We ran r²SCAN on Li₂BiInS₄ in #10 and found that its unit cell volume is 161.6 Å³ and its number of atoms in the cell is 8.